Calculated properties

| crystal | space group | theory | remark | magnetic moment [μB per formula unit] |
|---|---|---|---|---|
| Ruddlesden–Popper NiK₂F₄ | - | AM05 | not the ground state | 2.00 |
| CaPuO4 | R-3m | DFT (r2SCAN) | - | 2.00 |
| Cs₃Hg₁₃ intermetallic | Fm3̄m | DFT (r2SCAN) | - | 0.00 |
| yttrium copper aluminum oxide YCu₃Al₄O₁₂ | Im3̄ | B3LYP | - | 0.00 |
| lead zirconium titanium oxide Pb₈ZrTi₇O₃₂ | Fmm2 | hybrid DFT (HSE06) | - | 0.00 |
| Li2MnF6 | P42/mnm | DFT (PBEsol) | - | 3.00 |
| NP-SnPtLa | - | DFT (r2SCAN) | - | 0.00 |
| manganese ruthenium arsenide MnRuAs₄ | P2/m | DFT (PBEsol) | other calculations of this phase find no net moment | 1.00 |
| Fe₅Co₃PdNi intermetallic | P4mm | DFT (PBEsol) | doubtful; another spin order may be lower | 19.66 |
| tantalum vanadium oxide Ta₃VO₆ | P1̄ | DFT (PBE) | - | 0.00 |
| L10 TiGa | P4/mmm | r2SCAN+rVV10 | - | 0.00 |
| Pt₃TiSe₆Te₂ | P3m1 | r2SCAN+D3(BJ) | - | 0.18 |
| zirconium chloride ZrCl₃ | C2/m | r2SCAN+rVV10 | - | 0.00 |
| Ta₂Ca₂O₆F | Fd3̄m | DFT (PBEsol) | - | 0.00 |
| bismuth vanadium selenide BiVSe₄ | P3m1 | PBE+D3(BJ) | another spin order may be lower | 1.07 |
| YCu5S4 | Pnma | r2SCAN+rVV10 | - | 0.00 |
| Co₃Ag intermetallic | Pmmn | DFT-LDA | another spin order may be lower | 4.97 |
| thorium gallium arsenide Th₂GaAs | I4₁/amd | r2SCAN+rVV10 | - | 0.00 |
| potassium magnesium chloride K₂MgCl₄ | Fd3̄m | r2SCAN+rVV10 | - | 0.00 |
| Fe₃Ir intermetallic | P4/mmm | DFT (r2SCAN) | - | 9.59 |
| Co3Sn3As4 | Fm-3m | r2SCAN+rVV10 | - | 0.00 |
| V3Mn2C4 | P-3m1 | DFT (r2SCAN) | - | 4.36 |
| cesium yttrium magnesium telluride CsYMgTe₃ | Cmcm | r2SCAN+rVV10 | - | 0.00 |
| scandium gallium chromium oxide ScGa₂CrO₆ | R3 | DFT (PBEsol) | another spin order may be lower | 3.0 |